Calculated properties

V₃Mo₂Ru (space group #123); PET-OMAD-S (machine-learned potential); polycrystalline shear modulus in the Voigt-Reuss-Hill approximation: 78.15 GPa; Young's modulus (Voigt–Reuss–Hill average): 210.6 GPa; elastic stiffness constant C11: 375.4 GPa; elastic stiffness constant C12: 163.6 GPa; elastic stiffness constant C13: 148.7 GPa; elastic stiffness constant C33: 394.8 GPa
Ti₂MoMn (space group #123); r²SCAN; number of 3d electrons per titanium atom in filled states: 2.9; occupied Ti 3d band centre relative to EF: -1.55 eV; number of 4d electrons per molybdenum atom in filled states: 5.6; occupied Mo 4d band centre relative to EF: -1.79 eV; number of 3d electrons per manganese atom in filled states: 5.6; occupied Mn 3d band centre relative to EF: -2.67 eV
ilmenite-type NiMnO₃, calculated at 600 K; r2SCAN+U; lattice contribution to the thermal conductivity along a within one grain of size 100 nm: 7.3 W/m-K; single-grain lattice thermal conductivity κl (b axis, 100 nm grain): 7.3 W/m-K; lattice thermal conductivity along the c axis within a single 100 nm grain: 6.3 W/m-K
Sr₂AlGeP (space group #11), in the unit cell of Ca₂AlGeP; LDA; electronic DOS in a window of about ±0.2 eV centered on the Fermi energy: 0.045 states/eV per atom
NiRhPdGa (space group #216); r²SCAN; volume magnetization μ0M: 0.24 T; spin polarisation at the Fermi level: -82 %
ReAlSi(001) surface (space group #107); r²SCAN (remark: may be polar); surface formation energy: 2.53 J/m^2
Ca₂Au₄Ga₃Sn (space group #115), V_Au⁰ center (site 2 of 3), supercell of 30 atoms; HSEsol; electronic DOS in a window of about ±0.4 eV centered on the Fermi energy: 0.350 states/eV per atom
K₃(CO₃)F (space group #167), V_O center; HSE06 (remark: further charges may be stable); ε(+2/+1) − Ev: 0.96 eV; Ec − ε(+2/+1): 4.92 eV; ε(+1/0) − Ev: 2.39 eV; donor ionization energy (+1/0): 3.49 eV
Pb₂Se₅ (space group #1); HSE06 + SOC; Seebeck coefficient S of the undoped material at 300 K along the principal axis of lowest conductivity: -179 μV K⁻¹; Seebeck coefficient S of the undoped material at 600 K along the principal axis of lowest conductivity: 324 μV K⁻¹; Seebeck coefficient S of the undoped material at 900 K along the principal axis of lowest conductivity: 204 μV K⁻¹
PbLa₃O₆ (space group #15); HSE06; theoretical Eg: 2.65 eV
Sc3Cu2Zn (space group P4/mmm); MACE-MPA-0 (machine-learned potential); wavenumber of the lowest-lying optical phonon at the Brillouin zone centre (negative if imaginary): 90.17 cm-1
Ge, Oᵢ–Sb_Ge complex; HSE06; pair binding energy (EF at the VBM, positive = bound): 0.00 eV; pair binding energy (EF at midgap, positive = bound): 0.00 eV; pair binding energy (EF at the CBM, positive = bound): 0.00 eV; pair binding energy (neutral pair from neutral constituents, positive = bound): 0.00 eV
Sr₃Al₂P₄ (space group #58); r2SCAN+rVV10; c-axis electron effective mass: 0.14 m₀; electron effective mass along [010]: 1.2 m₀; electron effective mass along [100]: 1.5 m₀
Bi6O8S (space group R-3); MACE-MPA-0 (machine-learned potential); formation energy from the elements: -1.26 eV per atom
Pt₂Se₃S (space group #164); r2SCAN+rVV10; NN Pt–S separation: 2.40 angstrom; NN Pt–Se separation: 2.50 angstrom
V₆GeSi (space group #200); r²SCAN (remark: metallic, and in good metals electrons carry most of the heat); Pugh's ductility index (B/G): 2.38; longitudinal elastic wave velocity (vl): 6.96 km/s; speed of sound (transverse waves): 3.61 km/s; average sound speed v_avg: 4.04 km/s; characteristic Debye temperature Θ: 511 K; minimal lattice thermal conductivity (k_min): 1.4 W/m-K
Bi₂Ge₂Te₅ (space group #160); r2SCAN+rVV10; vibrational contribution to the free energy at 50 K: 16 meV/atom; vibrational contribution to the free energy at 100 K: 7 meV/atom; vibrational contribution to the free energy at 200 K: -25 meV/atom; vibrational contribution to the free energy at 298 K: -69 meV/atom; vibrational contribution to the free energy at 600 K: -248 meV/atom; vibrational contribution to the free energy at 1000 K: -545 meV/atom
Li₄CuWO₆ (space group #5); r2SCAN+U; energy above the convex hull: 57 meV/atom; density: 5.68 g/cm^3
TaSbF₁₀ (space group #2), hole carriers; HSE06 + SOC (remark: The holes are so heavy that they may hop rather than move in bands, which the calculation assumes); S at carrier concentration 1e+18 cm⁻³ and T = 900 K: 912 μV K⁻¹; S at carrier concentration 1e+19 cm⁻³ and T = 900 K: 713 μV K⁻¹; S at carrier concentration 1e+20 cm⁻³ and T = 900 K: 515 μV K⁻¹; S at carrier concentration 1e+21 cm⁻³ and T = 900 K: 318 μV K⁻¹
Fd3̄m MgAl₂O₄ (100) grown on I4̄ Cu₂ZnSnSe₄ (001), lattice match 2; r2SCAN+rVV10; smallest cross-interface atomic separation: 1.99 angstrom
LaPt₂In₂ (space group #139); r²SCAN; volume-normalized absorption cross section of a small nanosphere in water (400–700 nm): 20 μm²/μm³; volume-normalized absorption cross section of a small nanosphere in water (700–1350 nm): 6.9 μm²/μm³
TaRh₄ (space group #139); PBEsol; electronic DOS in a window of about ±0.4 eV centered on the Fermi energy: 1.095 states/eV per atom; polycrystalline shear modulus in the Voigt-Reuss-Hill approximation: 132.7 GPa; Young's modulus (Voigt–Reuss–Hill average): 342.8 GPa; elastic stiffness constant C11: 481.0 GPa; elastic stiffness constant C12: 130.4 GPa; elastic stiffness constant C13: 200.9 GPa
FePtPdNi₅ (space group #123); r²SCAN; electronic DOS in a window of about ±0.4 eV centered on the Fermi energy: 0.888 states/eV per atom; spin polarization ratio near the Fermi energy: -59.73 %; largest local magnetic moment (spin contribution): 3.195 Bohr magnetons
KGaH₂ (space group #63); HSE06; theoretical Eg: 1.92 eV